hexagonal Ti<sub>3</sub>Cu<sub>4</sub>Si<sub>2</sub> (P-62m); r2SCAN; colour CIELAB (L*) 80; colour CIELAB (a*) -1; colour CIELAB (b*) 9; colour CIELAB (C*) 9
triclinic C<sub>6</sub>H<sub>12</sub>CaN<sub>4</sub>O<sub>9</sub>S<sub>2</sub> (P-1); r2SCAN+rVV10; energy above hull 192 meV/atom; cohesive energy 4.53 eV/atom; density 1.97 g/cm³
PtS<sub>2</sub>/W<sub>0.5</sub>Mo<sub>0.5</sub>S<sub>2</sub> vdW heterojunction; r2SCAN+rVV10 with HSE06 band edges; electron barrier from the lower sheet into the upper -0.264 eV
orthorhombic CsAuO<sub>2</sub> (Cmcm); r2SCAN; hole mass (along c) 0.91 m_e; hole mass (along a) 6.7 m_e; hole mass (along b) 27 m_e
tetragonal Pd<sub>5</sub>BiSe (P4/mmm); r2SCAN; elastic constant (C11) 166 GPa; elastic constant (C12) 113 GPa; elastic constant (C13) 117 GPa; elastic constant (C33) 170 GPa; elastic constant (C44) 31.1 GPa; elastic constant (C66) 11.8 GPa
PMCA copper zinc tin sulfide; HSE06 with spin–orbit coupling; undoped conductivity over relaxation time (600 K) 0.00042 ×10¹⁸ per Ω m s; undoped conductivity over relaxation time (900 K) 0.020 ×10¹⁸ per Ω m s
monoclinic Bi<sub>6</sub>HfO<sub>8</sub>(PO<sub>4</sub>)<sub>2</sub> (C2), native oxygen interstitial (O<sub>i</sub>), in the growth regime where the defect forms most readily; r2SCAN with HSE06 band edges; formation energy with Fermi level in mid gap 1.82 eV
tetragonal La<sub>2</sub>YMgCo (P4/mmm); r2SCAN; interband ε2 (3 eV) 10; interband ε2 (5 eV) 4.4
cubic Na<sub>3</sub>AgBr<sub>4</sub> (Pm-3m); r2SCAN+rVV10; distance to the next valence band 0.00 eV
orthorhombic BaSr<sub>3</sub>S<sub>4</sub> (Cmmm); r2SCAN+rVV10; bulk modulus 52 GPa
trigonal NaTl<sub>3</sub>(SeO<sub>4</sub>)<sub>2</sub> (P-3m1); r2SCAN; electrons per atom (filled shells, Tl 6s) 1.9; band centre from the valence band top (filled shells, Tl 6s) -2.28 eV; electrons per atom (filled shells, Tl 6p) 0.5; band centre from the valence band top (filled shells, Tl 6p) -2.88 eV; electrons per atom (filled shells, Se 4p) 1.4; band centre from the valence band top (filled shells, Se 4p) -5.56 eV
rhombohedral KYS<sub>2</sub> (R-3m); r2SCAN+rVV10 and r2SCAN; strongest infrared line 200 cm-1; strongest infrared line's intensity 1236 km/mol; total infrared intensity 1539 km/mol; highest polar longitudinal frequency 323 cm-1
amorphous Si64Mg36 oxide; r2SCAN (remark: a learned potential made the glass); static dielectric constant 5.931
tetragonal Sr<sub>2</sub>RhIr<sub>3</sub>Ga<sub>4</sub> (P-4m2); r2SCAN; absorption of a small sphere in water (400 to 700 nm) 17 μm²/μm³; absorption of a small sphere in water (700 to 1350 nm) 5.0 μm²/μm³
monoclinic scandium orthoniobate (C2/m), calculated at 300 K; r2SCAN; lattice thermal conductivity (a) 7.6 W/(m K); lattice thermal conductivity (b) 14 W/(m K); lattice thermal conductivity (c) 6.6 W/(m K)
sulvanite-type Cu<sub>3</sub>NbTe<sub>4</sub>; the study of doping limits (r2SCAN, against HSE06's band edges); n-type doping limit below the conduction-band bottom 0.03 eV; p-type doping limit above the valence-band top -0.31 eV
cubic SrIrAs (P2<sub>1</sub>3); r2SCAN; quadrupole coupling size (As) 50.9 MHz; highest NQR line (As) 25.4 MHz
rhombohedral CaHgO<sub>2</sub> (R-3m), +1.5% strain applied along the [11-20] axis; PET-OMAD-S (machine-learned potential); volume 17.1 Å³/atom
tetragonal SrZrSb (I4/mmm); MACE-MPA-0 (machine-learned potential); volume 29.4 Å³/atom
C13H10N2O8 (P-1); HSE06; calculated least direct gap 3.91 eV; calculated band gap with spin-orbit coupling 3.91 eV
tetragonal Rh<sub>5</sub>Pt<sub>4</sub>Ga<sub>4</sub> (I4/m); r2SCAN; states at Fermi level with spin-orbit coupling 0.80 per eV per atom
trigonal MgRhPuO<sub>6</sub> (P-31c); r2SCAN+U; nearest neighbours (Rh–O) 2.01 Å; nearest neighbours (Pu–O) 2.03 Å; nearest neighbours (Mg–O) 2.11 Å
orthorhombic Sr<sub>2</sub>Cu<sub>2</sub>IrO<sub>5</sub> (Cmce); PET-OMat, harmonic, on a structure that the potential relaxed and DFT didn't; lowest optical phonon at Γ (negative if imaginary) by a learned potential -43 cm⁻¹; highest phonon at Γ without the LO shift by a learned potential 677 cm⁻¹; lowest phonon among the waves that double the cell (negative if imaginary) by a learned potential -42 cm⁻¹; top of the phonon spectrum by a learned potential 677 cm⁻¹
PdIrF6 (R-3), 193Ir Mössbauer spectrum; r2SCAN; isomer shift against Ir metal (Ir) -1.72 mm/s